First-principles data

| Crystal | Space group | Case | Theory | Remark | Result |
|---|---|---|---|---|---|
| caesium lead iodide | Cmcm, orthorhombic | biaxially strained by +1.6% in the (001) plane | r2SCAN meta-GGA | - | longest center-to-vertex distance in the Cs coordination polyhedron 4.066 Å; lattice strain Δd/d0 of the (001) planes -1.128 % |
| yttrium aluminum monoclinic(20-1) | P21/c, monoclinic | - | r2SCAN meta-GGA | - | E_surf 1.34 J/m² |
| TlBiPo2 | R-3m, rhombohedral | - | r2SCAN+rVV10 | - | phonon free energy at 50 K 8 meV atom⁻¹; phonon free energy at 100 K -5 meV atom⁻¹; phonon free energy at 200 K -48 meV atom⁻¹; phonon free energy at 298 K -102 meV atom⁻¹; phonon free energy at 600 K -315 meV atom⁻¹; phonon free energy at 1000 K -657 meV atom⁻¹ |
| Ag2CuSnS4 | I-4, tetragonal | - | r2SCAN meta-GGA | - | interband ε2 averaged over 800–2500 nm 4.9 |
| Ag4SF4 | C2/m, monoclinic | - | r2SCAN meta-GGA | - | shear modulus G 9.9 GPa; modulus of elasticity in tension 28.2 GPa; Poisson ratio (ν) 0.42; theoretical density 6.21 g/cm3; B 61.5 GPa; universal anisotropy index A^U 4.1 |
| Sn0.756Ca0.244Te | Fm-3m, cubic | statistically disordered mixed crystal | r2SCAN+rVV10 | - | mixing enthalpy ΔH_mix 23.7 meV atom⁻¹; mixing enthalpy interaction parameter 0.256 eV per shared site; theoretical density 5.88 g/cm3; excess volume relative to Vegard's law 1.0 % |
| P-6m2 WN(0001) on P2/c ScNbO4(110) | - | - | r2SCAN+rVV10 | - | shortest distance across the interface 1.95 Å; interface dipole potential step ΔV 1.69 eV |
| TlTcH2Br8 | C2/m, monoclinic | - | r2SCAN+rVV10 | - | E above hull 25 meV atom⁻¹; atomization energy per atom 2.62 eV/atom; theoretical density 4.78 g/cm3; E_form (SOC) -0.478 eV/atom |
| Y5Sb4Te | I4/m, tetragonal | - | r2SCAN+rVV10 | metallic, and in good metals electrons carry most of the heat | K/G 1.59; longitudinal sound velocity 4.53 km/s; shear-wave speed cs 2.65 km/s; Debye-averaged speed of sound 2.94 km/s; Debye temperature TD 283 K; minimum lattice thermal conductivity 0.57 W/m-K |
| Al8SbAs7 | F-43m | Si on Al's site, site 16e at 0.13 0.13 0.13 | HSE06 hybrid DFT | - | charge-state transition level (+/0) referenced to the VBM 1.66 eV; charge-state transition level (+/0) under the CBM 0.04 eV |
| Cs2Ag3CeF12 | C2 | - | r2SCAN meta-GGA | - | largest spin magnetic moment in an atom-centered sphere 0.49 μB |
| ZrPd12Bi3 | P4/mmm, tetragonal | - | r2SCAN meta-GGA | - | plasma frequency 3.06 eV; root mean square (RMS) electron velocity on the Fermi surface 2.78 ×10⁵ m/s; electrical resistivity times electron MFP 17.2 ×10⁻¹⁶ Ω m²; min. plasma freq. 2.19 eV; Drude plasma energy (maximum over directions) 3.42 eV; resistivity–mean free path product along the best axis 14.4 ×10⁻¹⁶ Ω m² |